crystal, space group, case, method, result
CaAuCd, Pnma, -, r2SCAN, D(E_F) with spin-orbit interaction 0.42 per eV per atom
Lu₂O₂S, P3̄m1, -, "r2SCAN, without spin-orbit coupling, over all directions", average electron effective mass 0.67 mₑ
sodium bromide (100)/platinum diphosphide (100) heterointerface, -, -, r2SCAN+rVV10 with HSE06 band edges, valence band discontinuity ΔE_v (positive if higher in NaBr) -1.82 eV; conduction band discontinuity ΔE_c (positive if higher in NaBr) 1.76 eV
AlCl₃, C2/m, "(0 0 1) facet, terminated by 3 Cl, with 2 Al beneath, from the bulk band edges", HSE06, surface ionization potential (IP) 8.7 eV
Ba₃InGaSn₂, Imm2, -, r2SCAN, rigidity modulus 21.0 GPa; modulus of elasticity in tension 51.8 GPa; Poisson ratio 0.23; density ρ 5.38 g cm⁻³; B 32.4 GPa; universal anisotropy 0.30
Y₈C₃Se₄S, R3̄m, -, r2SCAN, B_0 99 GPa
TiSn₂S₅Se, P3m1, -, r2SCAN+D3(BJ), wavenumber of the lowest-lying optical phonon at the Brillouin zone centre (negative if imaginary) 22.85 cm⁻¹
PdBe5, F-43m, -, r2SCAN, one-dimensional rms displacement of Pd atoms at 0 K 0.032 angstrom; one-dimensional rms displacement of Be atoms at 0 K 0.064 angstrom